| Crystal | Symmetry | Method | Magnetic moment [μB/formula unit] |
|---|---|---|---|
| trigonal KBiVBr₆ | P-31c | r2SCAN+U+rVV10 | 3.00 |
| monoclinic SrLa₂MnO₆ | C2/c | r2SCAN+U | 0.00 |
| cubic Mg₁₅ZnS₁₆ | Im-3m | r2SCANh | 0.00 |
| triclinic Nb₂O₂(Se₂O₅)(SeO₃)₂ | P1 | r2SCAN+rVV10 | 0.00 |